B2 O6 Rb3 Sc1 in P-3m1, trigonal was studied in r²SCAN + spin-orbit coupling, where its valence-band spin splitting Δ_v equals 0.00 meV, its k-linear spin-splitting coefficient of the valence band equals 0.00 eV Å, its conduction band spin-splitting energy equals 0.00 meV and its conduction band spin splitting parameter α_c equals 0.00 eV Å. C8H8N2Se in P2_1/c, monoclinic was studied in r²SCAN + spin-orbit coupling, where its valence-band spin splitting Δ_v equals 0.00 meV, its k-linear spin-splitting coefficient of the valence band equals 0.00 eV Å, its conduction band spin-splitting energy equals 0.00 meV and its conduction band spin splitting parameter α_c equals 0.00 eV Å. Within r²SCAN + spin-orbit coupling, CsNaSnF6 in Pbcn is found to have a valence-band spin splitting Δ_v of 0.00 meV, a k-linear spin-splitting coefficient of the valence band of 0.00 eV Å, a conduction band spin-splitting energy of 0.00 meV and a conduction band spin splitting parameter α_c of 0.00 eV Å. Ba3SiBr2 in C2/m was studied in r²SCAN + spin-orbit coupling, where its valence-band spin splitting Δ_v equals 0.00 meV, its k-linear spin-splitting coefficient of the valence band equals 0.00 eV Å, its conduction band spin-splitting energy equals 0.00 meV and its conduction band spin splitting parameter α_c equals 0.00 eV Å. As1 Ba1 K1 O4 in Pnma, orthorhombic was studied in r²SCAN + spin-orbit coupling, where its valence-band spin splitting Δ_v equals 0.00 meV, its k-linear spin-splitting coefficient of the valence band equals 0.00 eV Å, its conduction band spin-splitting energy equals 0.00 meV and its conduction band spin splitting parameter α_c equals 0.00 eV Å. Within r²SCAN + spin-orbit coupling, C12H10Li2O6 in C2/c is found to have a valence-band spin splitting Δ_v of 0.00 meV, a k-linear spin-splitting coefficient of the valence band of 0.00 eV Å, a conduction band spin-splitting energy of 0.00 meV and a conduction band spin splitting parameter α_c of 0.00 eV Å. Pb2SeS in R-3m was studied in r²SCAN + spin-orbit coupling, where its valence-band spin splitting Δ_v equals 0.00 meV, its k-linear spin-splitting coefficient of the valence band equals 0.00 eV Å, its conduction band spin-splitting energy equals 0.00 meV and its conduction band spin splitting parameter α_c equals 0.00 eV Å. Within r²SCAN + spin-orbit coupling, the strontium indium selenide SrIn2Se4 in I422, tetragonal is found to have a valence-band spin splitting Δ_v of 11 meV and a conduction band spin-splitting energy of 18 meV. Within r²SCAN + spin-orbit coupling, CsNaAg2Cl4 in I222 is found to have a valence-band spin splitting Δ_v of 0.00 meV, a k-linear spin-splitting coefficient of the valence band of 0.07 eV Å and a conduction band spin-splitting energy of 0.00 meV. Ba3MgGe2O8 in P-3 was studied in r²SCAN + spin-orbit coupling, where its valence-band spin splitting Δ_v equals 0.00 meV, its k-linear spin-splitting coefficient of the valence band equals 0.00 eV Å, its conduction band spin-splitting energy equals 0.00 meV and its conduction band spin splitting parameter α_c equals 0.00 eV Å. F2 O1 Sn1 in Pca2_1, orthorhombic was studied in r²SCAN + spin-orbit coupling, where its valence-band spin splitting Δ_v equals 0.00 meV and its conduction band spin-splitting energy equals 0.00 meV. Within r²SCAN + spin-orbit coupling, F1 P3 Sr5 in P6_3/mcm, hexagonal is found to have a valence-band spin splitting Δ_v of 0.00 meV, a k-linear spin-splitting coefficient of the valence band of 0.00 eV Å, a conduction band spin-splitting energy of 0.00 meV and a conduction band spin splitting parameter α_c of 0.00 eV Å. C12H12O3SeW in P-1 was studied in r²SCAN + spin-orbit coupling, where its valence-band spin splitting Δ_v equals 0.00 meV, its k-linear spin-splitting coefficient of the valence band equals 0.00 eV Å, its conduction band spin-splitting energy equals 0.00 meV and its conduction band spin splitting parameter α_c equals 0.00 eV Å. Within r²SCAN + spin-orbit coupling, Bi2 F2 Rb2 S3 in C2/m, monoclinic is found to have a valence-band spin splitting Δ_v of 0.00 meV, a k-linear spin-splitting coefficient of the valence band of 0.00 eV Å, a conduction band spin-splitting energy of 0.00 meV and a conduction band spin splitting parameter α_c of 0.00 eV Å. Within r²SCAN + spin-orbit coupling, In1 P1 S4 in P2_1/c, monoclinic is found to have a valence-band spin splitting Δ_v of 0.00 meV, a k-linear spin-splitting coefficient of the valence band of 0.00 eV Å, a conduction band spin-splitting energy of 0.00 meV and a conduction band spin splitting parameter α_c of 0.00 eV Å. Within r²SCAN + spin-orbit coupling, SrMg2CrN4 in Pmn21 is found to have a valence-band spin splitting Δ_v of 0.00 meV and a conduction band spin-splitting energy of 0.00 meV. C5H3NO5 in C2/c was studied in r²SCAN + spin-orbit coupling, where its valence-band spin splitting Δ_v equals 0.00 meV, its k-linear spin-splitting coefficient of the valence band equals 0.00 eV Å, its conduction band spin-splitting energy equals 0.00 meV and its conduction band spin splitting parameter α_c equals 0.00 eV Å. NaInGe2Cl8 in P-1 was studied in r²SCAN + spin-orbit coupling, where its valence-band spin splitting Δ_v equals 0.00 meV, its k-linear spin-splitting coefficient of the valence band equals 0.00 eV Å, its conduction band spin-splitting energy equals 0.00 meV and its conduction band spin splitting parameter α_c equals 0.00 eV Å. the platinum titanium fluoride PtTiF6 in C2/m, monoclinic was studied in r²SCAN + spin-orbit coupling, where its valence-band spin splitting Δ_v equals 0.00 meV, its k-linear spin-splitting coefficient of the valence band equals 0.00 eV Å, its conduction band spin-splitting energy equals 0.00 meV and its conduction band spin splitting parameter α_c equals 0.00 eV Å. alpha-LiSiON was studied in r²SCAN + spin-orbit coupling, where its valence-band spin splitting Δ_v equals 0.00 meV and its conduction band spin-splitting energy equals 0.00 meV. Within r²SCAN + spin-orbit coupling, Rb3CdBr5 in I4/mcm is found to have a valence-band spin splitting Δ_v of 0.00 meV, a k-linear spin-splitting coefficient of the valence band of 0.00 eV Å, a conduction band spin-splitting energy of 0.00 meV and a conduction band spin splitting parameter α_c of 0.00 eV Å. Within r²SCAN + spin-orbit coupling, B6 O13 Zn4 in I-43m, cubic is found to have a valence-band spin splitting Δ_v of 0.00 meV and a conduction band spin-splitting energy of 0.00 meV. PbScInBr6 in P312 was studied in r²SCAN + spin-orbit coupling, where its valence-band spin splitting Δ_v equals 82 meV and its conduction band spin-splitting energy equals 79 meV. β-quartz GeO2 in P6_222, hexagonal was studied in r²SCAN + spin-orbit coupling, where its valence-band spin splitting Δ_v equals 0.00 meV and its conduction band spin-splitting energy equals 0.00 meV. C6H13N3O2S in P-1, triclinic was studied in r²SCAN + spin-orbit coupling, where its valence-band spin splitting Δ_v equals 0.00 meV, its k-linear spin-splitting coefficient of the valence band equals 0.00 eV Å, its conduction band spin-splitting energy equals 0.00 meV and its conduction band spin splitting parameter α_c equals 0.00 eV Å. La1 P1 Se4 in P2_1/m, monoclinic was studied in r²SCAN + spin-orbit coupling, where its valence-band spin splitting Δ_v equals 0.00 meV, its k-linear spin-splitting coefficient of the valence band equals 0.00 eV Å, its conduction band spin-splitting energy equals 0.00 meV and its conduction band spin splitting parameter α_c equals 0.00 eV Å. Within r²SCAN + spin-orbit coupling, C12H20F2GeN2O2 in C2/c, monoclinic is found to have a valence-band spin splitting Δ_v of 0.00 meV, a k-linear spin-splitting coefficient of the valence band of 0.00 eV Å, a conduction band spin-splitting energy of 0.00 meV and a conduction band spin splitting parameter α_c of 0.00 eV Å. Within r²SCAN + spin-orbit coupling, C13H8N4O in P-1 is found to have a valence-band spin splitting Δ_v of 0.00 meV, a k-linear spin-splitting coefficient of the valence band of 0.00 eV Å, a conduction band spin-splitting energy of 0.00 meV and a conduction band spin splitting parameter α_c of 0.00 eV Å. H2 K1 O4 P1 in I-42d, tetragonal was studied in r²SCAN + spin-orbit coupling, where its valence-band spin splitting Δ_v equals 12 meV and its conduction band spin-splitting energy equals 0.00 meV. Within r²SCAN + spin-orbit coupling, Cs2HfMo3O12 in C2/c is found to have a valence-band spin splitting Δ_v of 0.00 meV, a k-linear spin-splitting coefficient of the valence band of 0.00 eV Å, a conduction band spin-splitting energy of 0.00 meV and a conduction band spin splitting parameter α_c of 0.00 eV Å. the gold aluminum telluride AuAlTe2 in Cc, monoclinic was studied in r²SCAN + spin-orbit coupling, where its valence-band spin splitting Δ_v equals 8 meV, its k-linear spin-splitting coefficient of the valence band equals 0.20 eV Å, its conduction band spin-splitting energy equals 0.00 meV and its conduction band spin splitting parameter α_c equals 0.11 eV Å. C4H12Cl4Se2Te in P2_1/c, monoclinic was studied in r²SCAN + spin-orbit coupling, where its valence-band spin splitting Δ_v equals 0.00 meV, its k-linear spin-splitting coefficient of the valence band equals 0.00 eV Å, its conduction band spin-splitting energy equals 0.00 meV and its conduction band spin splitting parameter α_c equals 0.00 eV Å.